Simulation summary

formula; space group; method; remark; result
RbYSe2; R3m; SG4; -; unit cell volume (hexagonal axes, Z = 3) 357.7 Å³
NbSe (niobium monoselenide); P4/nmm; vdW-DF3-opt2; -; unit cell volume (4 atoms) 73.08 Å³
TiRuSi; I4mm; DFT (PBEsol); -; "cell volume V (Z = 2) 81.62 Å³; volume per atom 13.60 Å³"
In5PS4Cl2; Amm2; DFT (PBE); -; cell volume V (24 atoms) 721.2 Å³
Au2CuSn3; C2/m; BLYP; -; volume of the unit cell (24 atoms) 588.1 Å³
BaPbHf2O6; Imm2; r2SCAN+rVV10; -; "volume of the conventional unit cell 286.5 Å³; number of atoms in the cell 20"
BaSrNi2P2; P-3m1; r2SCAN meta-GGA; -; volume of the conventional unit cell (6 atoms) 125.5 Å³
Cd2HgS2Se; Imm2; vdW-DF; -; volume of the conventional unit cell (Z = 2) 349.2 Å³
K2MnF5 (potassium pentafluoromanganate(III)); P4/mmm; DFT (PBEsol); not the ground state; cell volume V (8 atoms) 135.8 Å³
VPtS4; P2/m; PBE+D3(BJ); -; "volume of the conventional unit cell 104.1 Å³; number of formula units Z 1"
Fe15Pt40In; P1; r2SCAN meta-GGA; -; "volume of the unit cell (Z = 1) 827.7 Å³; volume per atom 14.78 Å³"
AuCu2GeTe4; P1; DFT (PBEsol); -; "unit cell volume (Z = 2) 432.4 Å³; volume per atom 27.02 Å³"
Mg8In7WF40; C2; r2SCAN meta-GGA; -; "unit-cell volume 1471 Å³; number of atoms in the cell 112"
Au2AgZn; P4/mmm; r2SCAN meta-GGA; -; unit cell volume (Z = 1) 66.06 Å³
Na2VI3F; Immm; HSEsol; -; "unit cell volume 388.8 Å³; number of atoms in the cell 14"
Ir7Ga; Fm-3m; r2SCAN meta-GGA; -; volume of the unit cell (32 atoms) 453.8 Å³
NiAs-type SnCu; -; PET-OMat-S (machine-learned potential); -; cell volume V (Z = 2) 77.63 Å³
ordered Ga0.875Al0.125; P-6m2; r2SCAN meta-GGA; -; "volume of the conventional unit cell 140.7 Å³; number of atoms in the cell 8"
CuSnTe2; R-3m; MACE-MPA-0 (machine-learned potential); -; "cell volume V (hexagonal axes) 310.9 Å³; number of atoms in the cell 12; volume per atom 25.90 Å³"
BiSbSeTe2; C2/m; PBE+D3(BJ); -; "volume of the unit cell 615.1 Å³; number of formula units Z 4"
B1 hafnium nitride; -; PW91; -; "unit-cell volume 94.02 Å³; number of atoms in the cell 8"
Pt3Sn2OsTe6; P-3m1; r2SCAN+rVV10; -; "unit cell volume 296.5 Å³; number of formula units Z 1"
MgInAlS4; Imma; vdW-DF3-opt2; -; "unit cell volume 570.4 Å³; number of formula units Z 4; volume per atom 20.37 Å³"
hexagonal FeInO3; P63/mmc; r2SCANh; -; "unit cell volume (Z = 2) 116.7 Å³; volume per atom 11.67 Å³"